Simulation summary

triclinic C20H18B2N2O12 (P-1, #2)
functional: r2SCAN+rVV10
nearest-neighbour bond length d(H–O): 0.98 Å
nearest-neighbour bond length d(H–N): 1.05 Å
nearest-neighbour bond length d(C–H): 1.08 Å
nearest-neighbour bond length d(C–O): 1.24 Å
nearest-neighbour bond length d(B–O): 1.36 Å
shortest C–C bond length: 1.38 Å

Ag2AlTi2S6 (C2/m)
functional: r²SCAN
nearest-neighbour bond length d(Al–S): 2.38 Å
nearest-neighbour bond length d(Ti–S): 2.40 Å
nearest-neighbour bond length d(Ag–S): 2.44 Å

hexagonal calcium antimonide (CaSb) (P-62m, #189)
functional: r2SCAN+rVV10
shortest Sb–Sb bond length: 2.91 Å
nearest-neighbour bond length d(Ca–Sb): 3.20 Å

cubic Y2CuAu intermetallic (Fm-3m, #225)
functional: r²SCAN
nearest-neighbour bond length d(Y–Au): 3.06 Å
nearest-neighbour bond length d(Y–Cu): 3.06 Å

monoclinic calcium cerium titanium phosphide (Ca3Ce2TiP6) (C2/m, #12)
functional: r²SCAN
nearest-neighbour bond length d(Ti–P): 2.62 Å
nearest-neighbour bond length d(Ce–P): 2.81 Å
nearest-neighbour bond length d(Ca–P): 2.89 Å

Hg3Te2I2 (C2/c)
functional: r2SCAN+rVV10
nearest-neighbour bond length d(Hg–Te): 2.70 Å
nearest-neighbour bond length d(Hg–I): 3.02 Å

tetragonal C12H12Ag2N8Zn (P-421c, #114)
functional: r2SCAN+rVV10
nearest-neighbour bond length d(C–H): 1.08 Å
nearest-neighbour bond length d(C–N): 1.34 Å
nearest-neighbour bond length d(Zn–N): 1.97 Å
nearest-neighbour bond length d(Ag–N): 2.07 Å

orthorhombic Sc3Mg2Co intermetallic (Cmmm, #65)
functional: r²SCAN
nearest-neighbour bond length d(Sc–Co): 2.50 Å
shortest Mg–Mg bond length: 2.99 Å

orthorhombic ScCuSn2 intermetallic (Cmcm, #63)
functional: r²SCAN
nearest-neighbour bond length d(Cu–Sn): 2.44 Å
nearest-neighbour bond length d(Sc–Sn): 3.18 Å

SmCdGa (P-62m)
functional: r²SCAN
nearest-neighbour bond length d(Cd–Ga): 2.80 Å
nearest-neighbour bond length d(Sm–Ga): 3.09 Å

hexagonal Zr4C2SbSe (P-6m2, #187)
functional: r²SCAN
nearest-neighbour bond length d(Zr–C): 2.34 Å
nearest-neighbour bond length d(Zr–Se): 2.79 Å
nearest-neighbour bond length d(Zr–Sb): 3.02 Å

orthorhombic RbTa3O12Te2 (Pbcm, #57)
functional: r²SCAN
nearest-neighbour bond length d(Ta–O): 1.85 Å
nearest-neighbour bond length d(Te–O): 1.88 Å
nearest-neighbour bond length d(Rb–O): 2.98 Å

Sr3Pd2Zn3 (Cmcm)
functional: r²SCAN
nearest-neighbour bond length d(Pd–Zn): 2.58 Å
nearest-neighbour bond length d(Sr–Zn): 3.14 Å
nearest-neighbour bond length d(Sr–Pd): 3.23 Å

triclinic Ni2Mn3TiP6O24 (P1, #1)
functional: r2SCAN+U
nearest-neighbour bond length d(P–O): 1.49 Å
nearest-neighbour bond length d(Mn–O): 1.86 Å
nearest-neighbour bond length d(Ti–O): 1.86 Å
nearest-neighbour bond length d(Ni–O): 2.01 Å

TaRhGe (Pnma)
functional: r²SCAN
nearest-neighbour bond length d(Rh–Ge): 2.44 Å
nearest-neighbour bond length d(Ta–Ge): 2.69 Å

Ra2FeTaO6 (Fm-3m)
functional: r2SCAN+U
nearest-neighbour bond length d(Ta–O): 2.01 Å
nearest-neighbour bond length d(Fe–O): 2.10 Å
nearest-neighbour bond length d(Ra–O): 2.91 Å

tetragonal Sr2Ag5Zn2 intermetallic (P4/mmm, #123)
functional: r²SCAN
shortest Zn–Zn bond length: 2.54 Å
nearest-neighbour bond length d(Ag–Zn): 2.63 Å
shortest Ag–Ag bond length: 3.15 Å
nearest-neighbour bond length d(Sr–Ag): 3.15 Å

hexagonal CsZnF3 (cesium trifluorozincate) (P63/mmc, #194)
functional: r²SCAN
nearest-neighbour bond length d(Zn–F): 2.04 Å
nearest-neighbour bond length d(Cs–F): 3.14 Å

orthorhombic silver bismuth oxide (Ag4Bi2O5) (Pnna, #52)
functional: r²SCAN
nearest-neighbour bond length d(Ag–O): 2.09 Å
nearest-neighbour bond length d(Bi–O): 2.10 Å

cubic CaIn intermetallic (Pm-3m, #221)
functional: r²SCAN
nearest-neighbour bond length d(Ca–In): 3.32 Å

monoclinic arsenic(III) selenide
functional: r2SCAN+rVV10
nearest-neighbour bond length d(As–Se): 2.39 Å

monoclinic magnesium rhodium germanide (Mg8RhGe2) (C2/m, #12)
functional: r²SCAN
nearest-neighbour bond length d(Mg–Rh): 2.68 Å
nearest-neighbour bond length d(Mg–Ge): 2.75 Å

tetragonal Mg5NiAu4 intermetallic (P4/mmm, #123)
functional: r²SCAN
nearest-neighbour bond length d(Mg–Ni): 2.69 Å
nearest-neighbour bond length d(Mg–Au): 2.79 Å

monoclinic barium cerium vanadium oxide (Ba3CeV2O9) (C2, #5)
functional: r2SCAN+U
nearest-neighbour bond length d(V–O): 1.80 Å
nearest-neighbour bond length d(Ce–O): 2.19 Å
nearest-neighbour bond length d(Ba–O): 2.76 Å